DFT results

Compound & Symmetry & Theory & Unit-cell volume [Å³] & Number of atoms in the cell \\
\hline
Ti$_{5}$WSb$_{2}$ & P-4m2 & DFT (LDA) & 131.2 & 8 \\
SrTl$_{7}$ & Fm-3m & DFT-PBEsol & 920.6 & 32 \\